{"formula": "Zn", "source": "measured", "Sommerfeld coefficient [mJ/(mol K²)]": 0.59}
{"formula": "YbAgCu4 (F-43m, AuBe5 type)", "source": "measured", "Sommerfeld coefficient [mJ/(mol K²)]": 244.8}
{"formula": "Nb", "source": "measured", "Sommerfeld coefficient [mJ/(mol K²)]": 8.37}
{"formula": "V (bcc)", "source": "measured", "Sommerfeld coefficient [mJ/(mol K²)]": 9.25}
{"formula": "UPt3 (hcp)", "source": "measured", "Sommerfeld coefficient [mJ/(mol K²)]": 420}
{"formula": "Cu0.4Ti0.6 (amorphous, melt-spun ribbon)", "source": "measured", "Sommerfeld coefficient [mJ/(mol K²)]": 4.79}
{"formula": "CeRu2Si2", "source": "measured", "Sommerfeld coefficient [mJ/(mol K²)]": 350}
{"formula": "Mo (isotope 96Mo, reprocessed to remove carbon, calorimetric)", "source": "measured", "Sommerfeld coefficient [mJ/(mol K²)]": 1.75}
{"formula": "CeCu2Si2 (extrapolated to 0 K)", "source": "measured", "Sommerfeld coefficient [mJ/(mol K²)]": 1050}
{"formula": "YNi4Al (polycrystal, Haucke compound)", "source": "measured", "Sommerfeld coefficient [mJ/(mol K²)]": 11.82}
{"formula": "NbN", "source": "measured", "Sommerfeld coefficient [mJ/(mol K²)]": 2.6}
{"formula": "UPd2Sn (Pnma, YPd2Si type, low-temperature C/T, lowest T or extrapolated to 0 K)", "source": "measured", "Sommerfeld coefficient [mJ/(mol K²)]": 80}
{"formula": "LaN", "source": "measured", "Sommerfeld coefficient [mJ/(mol K²)]": 1.5}
{"formula": "Ir", "source": "measured", "Sommerfeld coefficient [mJ/(mol K²)]": 3.2}
{"formula": "URhGe (Pnma, TiNiSi type)", "source": "measured", "Sommerfeld coefficient [mJ/(mol K²)]": 159.9}
{"formula": "Li0.61CoO2 (fit including Schottky anomaly term)", "source": "measured", "Sommerfeld coefficient [mJ/(mol K²)]": 16.6}
{"formula": "Ta (Im-3m, bcc)", "source": "measured", "Sommerfeld coefficient [mJ/(mol K²)]": 5.86}
{"formula": "TiC", "source": "measured", "Sommerfeld coefficient [mJ/(mol K²)]": 0.51}
{"formula": "Ti0.630Nb0.370 (Im-3m, bcc, beta-annealed and quenched)", "source": "measured", "Sommerfeld coefficient [mJ/(mol K²)]": 11.1}
{"formula": "CeFe2Ge2", "source": "measured", "Sommerfeld coefficient [mJ/(mol K²)]": 210}
{"formula": "Nb0.5Ta0.5", "source": "measured", "Sommerfeld coefficient [mJ/(mol K²)]": 6.3}
{"formula": "As (rhombohedral)", "source": "measured", "Sommerfeld coefficient [mJ/(mol K²)]": 0.2}
{"formula": "PbMo6S8 (Chevrel phase, approximate, normal state)", "source": "measured", "Sommerfeld coefficient [mJ/(mol K²)]": 105}
{"formula": "Zr5Si3", "source": "measured", "Sommerfeld coefficient [mJ/(mol K²)]": 23.36}
{"formula": "Pd", "source": "measured", "Sommerfeld coefficient [mJ/(mol K²)]": 9.9}
{"formula": "LaRhSn (P-62m, ZrNiAl type, fit over 2-15 K)", "source": "measured", "Sommerfeld coefficient [mJ/(mol K²)]": 8.79}
{"formula": "Cu0.55Ti0.45 (amorphous, melt-spun ribbon)", "source": "measured", "Sommerfeld coefficient [mJ/(mol K²)]": 4.09}
{"formula": "ThNi2.5Al2.5 (polycrystal)", "source": "measured", "Sommerfeld coefficient [mJ/(mol K²)]": 13.44}
{"formula": "Li0.12ZrNCl", "source": "measured", "Sommerfeld coefficient [mJ/(mol K²)]": 1.002}
{"formula": "URu2Si2 (I4/mmm, ThCr2Si2 type, fit at 2 to 17 K, in the hidden-order state)", "source": "measured", "Sommerfeld coefficient [mJ/(mol K²)]": 60}
{"formula": "Ce0.9La0.1Ru2Si2 (zero field, antiferromagnetic state)", "source": "measured", "Sommerfeld coefficient [mJ/(mol K²)]": 650}
{"formula": "Al (face-centered cubic)", "source": "measured", "Sommerfeld coefficient [mJ/(mol K²)]": 1.35}